First-principles data

Calculations on Sb4TeSe5 (Cm) with PET-MAD-S 1.6+D3(BJ) (machine-learned potential) yield a bulk modulus of 36 GPa.
Calculations on C₈H₅KO₄ (Pca2₁, No. 29) with r2SCAN+rVV10 yield an electrons per atom (filled shells, K 3p) of 6.0, a band centre from the valence band top (filled shells, K 3p) of -11.17 eV, an electrons per atom (filled shells, H 1s) of 0.6, a band centre from the valence band top (filled shells, H 1s) of -5.73 eV, an electrons per atom (filled shells, C 2p) of 2.6 and a band centre from the valence band top (filled shells, C 2p) of -4.64 eV.
Calculations on CdAg₂SiTe₄ (I4̄2m, No. 121) with HSE06+SOC yield a undoped conductivity over relaxation time (600 K) of 0.00036 ×10¹⁸ per Ω m s and a undoped conductivity over relaxation time (900 K) of 0.014 ×10¹⁸ per Ω m s.
With r2SCAN+U+rVV10, with HSE06's ε∞, we obtain for VWSe2S2 (P-6m2) a highest vibration at Γ, with the longitudinal shift of 428 cm⁻¹ and a largest principal refractive index of 4.10.
Calculations on AlScY₂N₄ (Pmmm, No. 47) with PBEsol yield a hole mass (harmonic mean over directions) of 0.300 m_e, a shear modulus (Hill average) of 128.9 GPa, a Young's modulus (Hill average) of 314.4 GPa, a Poisson's ratio (Hill average) of 0.219 and a longitudinal speed of sound in a polycrystal of 8.356 km/s.
Calculations on Sr₆CaZrB₆O₁₈ (R3̄, No. 148) with r2SCAN yield a hydrostatic bulk modulus of 65.1 GPa.
Calculations on modified-fluorite RuO₂ with r2SCAN+SOC yield a density of states within about 0.4 eV of the Fermi level of 0.518 states/eV per atom.
Calculations on Li3Lu3Zn2Ag (P-62m) with WC (remark: doubtful: it includes the strain energy of another functional's geometry) yield an energy of mixing from LiLuZn and LiLuAg in the P-62m structure of 0.318 meV/atom.